Calculated properties

Calculations on Te₄O₉ (R-3) with r²SCAN+rVV10 yield an isochoric heat capacity (50 K) of 43 J/(mol K), an isochoric heat capacity (100 K) of 105 J/(mol K), an isochoric heat capacity (200 K) of 196 J/(mol K), an isochoric heat capacity (298 K) of 247 J/(mol K), an isochoric heat capacity (600 K) of 299 J/(mol K) and an isochoric heat capacity (1000 K) of 315 J/(mol K).
With PBEsol+DMFT, we obtain for GaCo₅ (Cmmm) an electronic heat capacity coefficient γ of 68.10 mJ/(mol K²).
Calculations on orthorhombic NiGe (Pnma) with r²SCAN, harmonic yield a vibrational entropy at 298 K by r2SCAN of 60.6 J/(mol K), a highest phonon at Γ without the LO shift by r2SCAN of 278 cm⁻¹, a most imaginary phonon (negative, or 0 if there is none) by r2SCAN of 0 cm⁻¹, a lowest optical phonon at Γ (negative if imaginary) by r2SCAN of 107 cm⁻¹, a mean phonon frequency by r2SCAN of 185 cm⁻¹ and a zero-point energy by r2SCAN of 34.3 meV per atom.
Calculations on a Pt₃Co₄(001) slab (I4/mmm) (thickness t = 12.5 Å) with PBEsol+DMFT yield an electronic heat capacity coefficient γ of 171.71 mJ/(mol K²).
Calculations on RhZnSi₂ (P4/nmm) ([010] axis strained uniaxially by +4.5%) with PBEsol+DMFT yield an electronic heat capacity coefficient γ of 2.672 mJ/(mol K²).
With PBEsol+DMFT, we obtain for Co2Ge (Pnma) an electronic heat capacity coefficient γ of 20.421 mJ/(mol K²).
With DFT-r2SCAN, we obtain for InCoLa₃ (P1) an energy above hull of 63 meV/atom, a cohesive energy of 4.06 eV/atom, a states at Fermi level of 0.81 per eV per atom, an unenhanced Sommerfeld coefficient of 9.60 mJ/(mol K²) and a density of 6.79 g/cm³.
Calculations on SrMg₃ (Fm-3m) with DFT-r2SCAN yield a lowest optical phonon at the zone centre (negative if imaginary) of 155.0 cm⁻¹, a mean linear thermal expansion coefficient at 300 K of 25.39 10⁻⁶/K, a mean Grüneisen parameter at 300 K of 1.523, a heat capacity at constant pressure at 300 K of 100.32 J/(mol K) and an entropy at 298.15 K of 149.80 J/(mol K).